| crystal | space group | method | result |
|---|---|---|---|
| CuNiP2O7 | P-1 | r²SCAN+U | me* (DOS) 11 m0; 300 K effective density of conduction-band states NC 9.4e+20 cm^-3; gap to the next-higher conduction band in the same spin channel 0.03 eV; hole effective mass mp* 25 m0; density-of-states mass md* for holes 15 m0; VB effective density of states at 300 K 1.5e+21 cm^-3 |
| FeBrO2 | P2/c | r²SCAN+U | me* (DOS) 3.0 m0; 300 K effective density of conduction-band states NC 1.3e+20 cm^-3; gap to the next-higher conduction band in the same spin channel 0.09 eV; hole effective mass mp* 0.67 m0; density-of-states mass md* for holes 0.93 m0; VB effective density of states at 300 K 2.2e+19 cm^-3 |
| CoH4C6O3 | P-1 | r²SCAN+rVV10 | me* (DOS) 7.8 m0; 300 K effective density of conduction-band states NC 5.5e+20 cm^-3; energy distance from the lowest conduction band to the next 0.13 eV; hole effective mass mp* 19 m0; density-of-states mass md* for holes 18 m0; VB effective density of states at 300 K 1.9e+21 cm^-3 |
| C5H10N7NaO2 | P-1 | r²SCAN+rVV10 | me* (DOS) 12 m0; 300 K effective density of conduction-band states NC 9.9e+20 cm^-3; energy distance from the lowest conduction band to the next 0.03 eV; hole effective mass mp* 6.4 m0; density-of-states mass md* for holes 7.1 m0; VB effective density of states at 300 K 4.8e+20 cm^-3 |